First-principles data

[r²SCAN] Gd2MgO2Se2 [#166]: heat of formation = -2.81 eV atom⁻¹
[HSE06+D3(BJ)] AlF4Ga3O4 [#156]: heat of formation = -2.53 eV atom⁻¹
[r²SCAN] CoNi5S8 [#216]: heat of formation = -0.48 eV atom⁻¹
[r²SCAN+rVV10] Y2Zn2TaN5 [C2]: heat of formation = -1.25 eV atom⁻¹
[r²SCAN] Co10NbTi [#148] (remark: doubtful: it includes the strain energy of another functional's geometry): heat of formation = 0.03 eV atom⁻¹
[r²SCAN] Al4Ba2Ga3In [#115]: heat of formation = -0.40 eV atom⁻¹
[r²SCAN] CdGeIn3N5 [#20]: heat of formation = -0.08 eV atom⁻¹
[r²SCAN] Fe2IrV [#123]: heat of formation = -0.23 eV atom⁻¹
[GGA-PBEsol] BaS6Ta4 [#123]: heat of formation = -1.09 eV atom⁻¹
[r²SCAN+rVV10] AgBiBr6Tl [#163]: heat of formation = -0.65 eV atom⁻¹
[r²SCAN] PdSSe [#19]: heat of formation = -0.33 eV atom⁻¹
[r²SCAN+rVV10] C8H14N2O5 [Cc]: heat of formation = -0.52 eV atom⁻¹
[r²SCAN+rVV10] Bi2La4Sn [#122]: heat of formation = -1.07 eV atom⁻¹
[r²SCAN+rVV10] C9H5N3S [#2]: heat of formation = 0.14 eV atom⁻¹
[vdW-DF-cx] Sc4PtCu2Ga [R-3m] (remark: doubtful: it includes the strain energy of another functional's geometry): heat of formation = -0.65 eV atom⁻¹
[GGA-PBEsol] F3GaRb [#2]: heat of formation = -2.58 eV atom⁻¹